Simulation summary

compound  symmetry  theory  result
half-Heusler MnCoTe  -  rMS-RPBEl  cell volume V 197.6 Å³; number of atoms in the cell 12
La4PtSe3  R-3m  r2SCAN+rVV10  unit-cell volume (hexagonal axes) 678.7 Å³; number of formula units Z 3
PdCrSe3  P-31m  HSE06+D3  volume of the unit cell 185.9 Å³; number of atoms in the cell 10
SrAuZnGa$_2$  I-4m2  vdW-DF-cx  volume of the unit cell (Z = 2) 205.1 Å³